DFT results

Formula	Space group	Theory	Result
KAsO₂	Pbcm, #57	PW91	volume of the conventional unit cell 311.0 Å³; number of atoms in the cell 16; volume per atom 19.44 Å³
AuIn2	Fm-3m	SCAN	volume of the conventional unit cell (Z = 4) 273.0 Å³
SiCl2	Pnma	rev-vdW-DF2	volume of the conventional unit cell (12 atoms) 325.7 Å³
LiCaUF8	I-4	r2SCAN+U	volume of the conventional unit cell 298.3 Å³; number of formula units Z 2
ReMoO₆	P4/mmm, #123	PET-OMat-S (machine-learned potential)	volume of the conventional unit cell 110.1 Å³; number of formula units Z 1; volume per atom 13.77 Å³
Ba₃LaN₄	I4/mmm, #139	PBEsol	volume of the conventional unit cell (16 atoms) 330.5 Å³
HfWO₅	Pm, #6	MACE-MPA-0 (machine-learned potential)	volume of the conventional unit cell 188.4 Å³; number of atoms in the cell 14
Li2HN	R3m	r2SCAN	volume of the conventional unit cell (hexagonal axes) 98.55 Å³; number of formula units Z 3; volume per atom 8.212 Å³
beta-Zr	-	PET-MAD-S 1.6 (machine-learned potential)	volume of the conventional unit cell 46.36 Å³; number of atoms in the cell 2
RbAlO₂	I4̄2d, #122	r2SCAN+D3(BJ)	volume of the conventional unit cell 244.2 Å³; number of formula units Z 4; volume per atom 15.26 Å³
Mg₆AuZn	I4/mmm, #139	r2SCAN	volume of the conventional unit cell (Z = 2) 318.1 Å³
TiS₂	I4₁/amd, #141	vdW-DF-cx	volume of the conventional unit cell (12 atoms) 226.1 Å³
MgRh₂IrGe₂	Pnma, #62	r2SCAN	volume of the conventional unit cell 362.6 Å³; number of atoms in the cell 24
MgCrRh₂	P4/mmm, #123	PET-OMat-S (machine-learned potential)	volume of the conventional unit cell 57.45 Å³; number of atoms in the cell 4
corundum (Al₂O₃)	-	PBEsol	volume of the conventional unit cell (hexagonal axes, Z = 6) 256.9 Å³
RbSrInBr₆	P3̄1c, #163	r2SCAN+rVV10	volume of the conventional unit cell (Z = 2) 677.7 Å³; volume per atom 37.65 Å³